Calculated properties

compound & symmetry & case & method & Sn isomer shift relative to CaSnO₃ or SnO₂ [mm/s] & tin quadrupole splitting Δ [mm/s] & EFG V_zz (Sn) [×10²¹ V/m²] & Sn-site field-gradient asymmetry parameter \\
\hline
orthorhombic Ag₂Au₄Sn & Cmmm, No. 65 & 119Sn Mössbauer parameters & r2SCAN & 2.24 & 0.27 & -3.13 & 0.41 \\
triclinic CaAu₆Sn & P1̄, No. 2 & 119Sn Mössbauer parameters & r2SCAN & 2.29 & -1.26 & 13.4 & 0.92 \\
orthorhombic Sc₄Al₃Sn & Pmm2, No. 25 & 119Sn Mössbauer parameters & r2SCAN & 1.78 & 0.49 & -5.79 & 0.44 \\
monoclinic La₆Sn₂SbSe₃ & C2/m, No. 12 & 119Sn Mössbauer parameters & r2SCAN+rVV10 & 2.00 & -0.04 & 0.52 & 0.15 \\
Ba3Sn2P4 & C2/c & 119Sn Mössbauer spectrum & r2SCAN+rVV10 & 1.80 & -1.19 & 12.6 & 0.94 \\
hexagonal Ca₃PtGa₃Sn₂ & P6̄2m, No. 189 & 119Sn Mössbauer parameters & r2SCAN & 2.00 & 2.15 & -26.0 & 0.00 \\
monoclinic Au₃InSn & P2₁/m, No. 11 & 119Sn Mössbauer parameters & r2SCAN & 2.59 & 1.16 & 12.2 & 0.98 \\
WRh6Sn & P4/mmm & 119Sn Mössbauer spectrum & r2SCAN & 1.47 & -0.33 & 3.99 & 0.00 \\
tetragonal K₃Sn₂Br₇ & I4/mmm, No. 139 & 119Sn Mössbauer parameters & r2SCAN+rVV10 & 4.05 & 0.17 & -2.02 & 0.00 \\
rhombohedral Tl₂CaSnO₆ & R3, No. 146 & 119Sn Mössbauer parameters & r2SCAN & 0.19 & -0.09 & 1.09 & 0.00 \\
rhombohedral SrNiSn₂ & R3̄m, No. 166 & 119Sn Mössbauer parameters & r2SCAN & 1.93 & -0.07 & 0.87 & 0.00 \\
orthorhombic Ti₃MoSn₂ & Cmmm, No. 65 & 119Sn Mössbauer parameters & r2SCAN & 1.61 & 0.42 & -4.78 & 0.62 \\
orthorhombic La₂SnN & Cccm, No. 66 & 119Sn Mössbauer parameters & r2SCAN+rVV10 & 2.18 & 1.69 & -19.2 & 0.64 \\
tetragonal Pd₉InSn₂ & P4/mmm, No. 123 & 119Sn Mössbauer parameters & r2SCAN & 1.68 & 0.02 & -0.28 & 0.00 \\
triclinic C₆H₁₂Cl₄N₂O₂Sn & P1̄, No. 2 & 119Sn Mössbauer parameters & r2SCAN+rVV10 & 1.14 & 2.33 & -27.7 & 0.31 \\
monoclinic AgSnBr₃ & P2₁/m, No. 11 & 119Sn Mössbauer parameters & r2SCAN+rVV10 & 3.94 & 0.64 & -7.56 & 0.30 \\
tetragonal MgPd₄Zn₂Sn & P4/mmm, No. 123 & 119Sn Mössbauer parameters & r2SCAN & 1.39 & -0.11 & 1.29 & 0.00 \\
C13H15Cl4N3O2Sn & P-1 & 119Sn Mössbauer spectrum & r2SCAN+rVV10 & 0.55 & -0.12 & 1.40 & 0.13 \\
monoclinic Cs₃Cr₂SnCl₉ & C2, No. 5 & 119Sn Mössbauer parameters & r2SCAN+rVV10 & 4.08 & -0.63 & 6.76 & 0.90 \\
tetragonal K₂SnCl₆ & - & 119Sn Mössbauer parameters & r2SCAN+rVV10 & 0.66 & -0.13 & 1.61 & 0.00 \\
CrSnF4 & C2/c & 119Sn Mössbauer spectrum & r2SCAN & 3.53 & 1.94 & -23.0 & 0.29 \\
RhSnRuO6 & P42nm & 119Sn Mössbauer spectrum & r2SCAN & 0.28 & -0.68 & 8.13 & 0.12 \\
tetragonal NbPd₆Sn & P4/mmm, No. 123 & 119Sn Mössbauer parameters & r2SCAN & 1.62 & 0.05 & -0.59 & 0.00 \\
monoclinic Nb₂SnC & C2/m, No. 12 & 119Sn Mössbauer parameters & r2SCAN & 2.03 & 2.49 & -29.1 & 0.45 \\